Simulation summary

non-crystalline indium zinc oxide (Zn/(In+Zn) = 0.42)
functional: r2SCAN with HSE06's shift
remark: a learned potential made the glass
n at 633 nm: 2.162